{"formula": "SnCd2Pb2Se5", "sg": "P1", "xc": "PBEsol", "energy difference ΔE with respect to the C2/m ordered configuration [meV per atom]": -1.781}